Simulation summary

Q: What does r2SCAN+rVV10 give for orthorhombic RbCeFeS3 (Cmcm)?
A: The energy above the convex hull is 44 meV/atom, the atomisation energy per atom is 4.80 eV atom⁻¹, the density of states at the Fermi level is 0.19 per eV per atom, the bare electronic specific heat coefficient γ is 2.76 mJ/(mol K²) and the density is 3.97 g/cc.